r2SCAN+rVV10 gives a bilayer with WTe2 on top of MoxW1−xTe2 (x = 0.5) a binding energy per unit area of 17.21 meV/Å^2, a van der Waals gap of 3.907 Å and an interface dipole Δ of -0.035 eV.